Crystal	Symmetry	Method	Result
ordered Ga0.5Al0.5N	Pmc2_1	DFT (r2SCAN)	C11 386 GPa; C12 135 GPa; C13 98.3 GPa; C22 381 GPa; C23 99.4 GPa; C33 404 GPa
LaMgN3	P-1	DFT (r2SCAN)	C24 -2.5 GPa; C25 2.1 GPa; C26 -0.6 GPa; C34 -7.8 GPa; C35 -11.7 GPa; C36 -7.8 GPa
La3Mg4Y	P4/mmm	DFT (r2SCAN)	C11 49.2 GPa; C12 31.0 GPa; C13 29.4 GPa; C33 48.2 GPa; C44 36.5 GPa; C66 42.3 GPa
NbS4Ti	C2/m	r2SCAN+rVV10	C11 51.6 GPa; C12 11.3 GPa; C13 33.8 GPa; C22 172 GPa; C23 32.4 GPa; C33 117 GPa
MoNb2O6	P2/c	r2SCAN+U	C46 -20.0 GPa
AlY6Zn5	Cmmm	DFT (r2SCAN)	C11 123 GPa; C12 19.8 GPa; C13 49.1 GPa; C22 129 GPa; C23 48.3 GPa; C33 101 GPa
AlCdLa3S7	P6_3	DFT (r2SCAN)	C11 103 GPa; C12 36.4 GPa; C13 46.8 GPa; C33 62.7 GPa; C44 36.0 GPa
Ga2NiO4	R3m	r2SCAN+U	C11 339 GPa; C12 140 GPa; C13 126 GPa; C33 344 GPa; C44 43.7 GPa; C14 18.7 GPa
Ba2AuGaN	P21/m	r2SCAN+rVV10	C46 -0.4 GPa
HfPd5Ag2	I4/mmm	DFT (r2SCAN)	C11 219 GPa; C12 121 GPa; C13 137 GPa; C33 197 GPa; C44 78.9 GPa; C66 73.3 GPa
Na2MnSiO4	Pc	r2SCAN+U	C11 116 GPa; C12 45.9 GPa; C13 61.7 GPa; C22 119 GPa; C23 73.8 GPa; C33 114 GPa
As2P3TeY6	C2/m	DFT (r2SCAN)	C44 82.1 GPa; C55 51.2 GPa; C66 47.3 GPa; C15 16.2 GPa; C25 -8.8 GPa; C35 -7.5 GPa